compound, symmetry, system, method, remark, result
TiSiC2, P3m1, at 3 GPa, PBEsol, -, lowest optical phonon at the zone centre (negative if imaginary) 203.0 cm⁻¹; mean lattice thermal conductivity at 300 K 88.27 W/(m K); lattice thermal conductivity across the c axis at 300 K 104.5 W/(m K); lattice thermal conductivity along the c axis at 300 K 55.85 W/(m K); mean lattice thermal conductivity at 300 K with a single isotope of each element 94.18 W/(m K)
YLa2As2, P4/mbm, -, r²SCAN+rVV10, -, site moments (La) 0.07 μB; site moments (Y) 0.11 μB
HoAl3(BO3)4, R32, "O vacancy, site 18f at 0.03 0.22 0.19", r²SCAN with HSE06 band edges, further charges may be stable; 4f levels left out, transition level above valence band (+2/0) 4.07 eV; transition level below conduction band (+2/0) 3.46 eV
La2PdAl10, I4/mmm, -, r2SCAN, -, permittivity at 633 nm (ε1) -3.8; permittivity at 633 nm (ε2) 29
RuRhPt2, P4mm, -, r2SCAN, -, mean Bader basin volume (Ru) 13.0 Å³; mean Bader basin volume (Rh) 13.5 Å³; mean Bader basin volume (Pt) 15.6 Å³
GaCsSe3, P21/c, hydrogen in an interstitial position (H_i), HSE06, -, transition level above valence band (+1/-1) 1.00 eV; transition level below conduction band (+1/-1) 1.73 eV
CoCuF6, P-1, -, r²SCAN+U, -, elastic constant (C44) 66.2 GPa; elastic constant (C55) 61.9 GPa; elastic constant (C66) 46.3 GPa; elastic constant (C14) -27.9 GPa; elastic constant (C15) -0.6 GPa; elastic constant (C16) 3.2 GPa
Ca2Cr(PO4)2·2H2O, P-1, -, r²SCAN+U, -, electron density of states mass 8.8 m_e; effective density of conduction states at 300 K 6.5e+20 per cm³; distance to the next conduction band of its spin 0.82 eV; distance to the conduction bottom of the other spin 0.85 eV; hole mass 12 m_e; hole density of states mass 7.4 m_e
La2NiPt4Si3, P-4m2, -, r2SCAN, -, states at the Fermi level 0.69 per eV per atom
C4H8N2O2Se, P-1, +1.5% uniaxial strain along [010], r²SCAN+D3(BJ), -, volume 9.7 Å³ per atom
IrSiSe, P21/c, at 300 K, r2SCAN, -, lattice thermal conductivity within one 100 nm grain (a) 8.5 W/(m K); lattice thermal conductivity within one 100 nm grain (b) 12 W/(m K); lattice thermal conductivity within one 100 nm grain (c) 10 W/(m K)
InBiSe3, Cmc21, -, r²SCAN+rVV10, -, mean Bader basin volume (Bi) 23.5 Å³; mean Bader basin volume (In) 18.2 Å³; mean Bader basin volume (Se) 32.8 Å³
PtNi9Ti2, P4/mmm, -, r2SCAN, -, bulk modulus 216 GPa
"non-crystalline Ge–Te–Se (31 at.% Ge, 25 at.% Te and 44 at.% Se)", -, -, r2SCAN, a learned potential made the glass, static dielectric constant 13.728
InTeBr homobilayer, -, -, r²SCAN+rVV10, this method failed a lab check: normal stiffness, normal stiffness 32.6 GPa/nm
Ag3RhLa4, P4/mmm, -, r2SCAN, -, interband ε2 (0.5 eV) 89; interband ε2 (0.75 eV) 41; interband ε2 (1 eV) 22; interband ε2 (1.25 eV) 14; interband ε2 (1.5 eV) 13; interband ε2 (2 eV) 13
Sr2PtAlO6, P-1, -, r2SCAN, -, energy of formation -2.33 eV per atom
Tc2ZnSr3O9, P-3m1, -, r2SCAN, -, net moment 0.00 μB per atom
CaRu2Ga2C, P4/mmm, -, HSE06, -, calculated band gap 0.00 eV
Cs2WBr4Cl2, C2/m, -, r²SCAN+U+rVV10, -, hole mass (normal to the ab plane) 1.7 m_e; hole mass (along a) 4.0 m_e; hole mass (along b) 11 m_e
ThBa3Se5S2, Imm2, hydrogen in an interstitial position (H_i), r²SCAN+rVV10 with HSE06 band edges, further charges may be stable, transition level above valence band (+1/-1) 0.78 eV; transition level below conduction band (+1/-1) 1.71 eV
WMoNbSe6, Cm, -, PET-OMAD-S (machine-learned potential), doubtful: it includes the strain energy of another functional's geometry, energy of mixing from NbMo2Se6 and NbW2Se6 in the Cm structure 0.187 meV/atom
SnRh2S3, P-3m1, -, r2SCAN, -, resistivity times mean free path along worst axis 77.7 ×10⁻¹⁶ Ω m²
RhMg4, I4/m, -, r2SCAN, -, shear modulus 35.5 GPa; Young's modulus 87.5 GPa; Poisson ratio 0.23; density 3.51 g/cm³; hydrostatic bulk modulus 52.0 GPa; universal anisotropy index 2.9
Pt2YSi2, I4/mmm, -, PBEsol, -, density of states within about 0.2 eV of the Fermi level 0.600 states/eV per atom
LiInF4, Cmmm, -, r2SCAN, -, hole mass (harmonic mean over directions) 1.753 m_e
SnHfO4, P2/c, -, LDA, doubtful: it includes the strain energy of another functional's geometry, energy of formation -2.99 eV per atom
ZnNiNb, P-62m, -, r2SCAN, -, energy of formation -0.22 eV per atom
TaVIr2, P4/mmm, -, r2SCAN, -, mean Bader charge (Ta) 1.46 e; mean Bader charge (V) 1.15 e; mean Bader charge (Ir) -1.30 e
CeSr3S7, Imm2, -, r²SCAN+rVV10, -, nearest neighbours (S–S) 2.08 Å; nearest neighbours (Ce–S) 2.74 Å; nearest neighbours (Sr–S) 3.03 Å
crystalline Ta3Ni on amorphous ZrO2, -, -, r²SCAN with HSE06 band edges, a learned potential made the glass; doubtful, hole barrier 4.105 eV
RuLaMg, P31m, "gold substituting for ruthenium (Au_Ru) (next to 3 La and 6 Mg), 1 in 9", r2SCAN, -, density of states within about 0.4 eV of the Fermi level 0.518 states/eV per atom